crystal & space group & system & method & minimum direct band gap E_g (G0W0 on r2SCAN) [eV] & lowest direct bandgap relative to the fundamental bandgap (one-shot GW from r2SCAN) [eV] & observed \\
\hline
AlP & Pbca & start: r²SCAN & G0W0 from r2SCAN & 3.43 & 0.23 & AlP (zincblende, F-43m): smallest direct gap = 3.63 eV (at zone centre, extrapolated to 0 K) \\
Al2GeO5 & Pnnm & - & G0W0 from r2SCAN & 7.18 & 0.00 & - \\
Al3OF7 & Cmcm & - & G0W0 from r2SCAN & 11.64 & 0.00 & - \\